{"formula": "SrZrSe3 (strontium zirconium selenide)", "sg": "Pnma, No. 62", "xc": "AMSET without the carriers' screening of phonons (r2SCAN's bands fitted to HSE06's, with spin-orbit coupling)", "fraction of hole scattering due to polar phonons in the pure crystal at 900 K [%]": 99, "p-type power factor anisotropy at 900 K (AMSET, best-axis peak over worst-axis value at the same doping)": 7.5, "p-type PF_max (AMSET, best axis, 900 K) [μW/(cm K²)]": 5.8, "p-type conductivity at p = 10¹⁹ cm⁻³ and 900 K (AMSET) [S/cm]": 13, "AMSET carrier mobility at a p-type doping level of 10¹⁹ cm⁻³ and T = 900 K [cm² V⁻¹ s⁻¹]": 8}
{"formula": "orthorhombic Bi2Se3", "sg": "Pnma", "xc": "AMSET without the carriers' screening of phonons (r2SCAN's bands fitted to HSE06's, with spin-orbit coupling)", "fraction of hole scattering due to polar phonons in the pure crystal at 900 K [%]": 92, "p-type power factor anisotropy at 900 K (AMSET, best-axis peak over worst-axis value at the same doping)": 4.3, "p-type PF_max (AMSET, best axis, 900 K) [μW/(cm K²)]": 11.4, "p-type conductivity at p = 10¹⁹ cm⁻³ and 900 K (AMSET) [S/cm]": 3, "AMSET carrier mobility at a p-type doping level of 10¹⁹ cm⁻³ and T = 900 K [cm² V⁻¹ s⁻¹]": 2}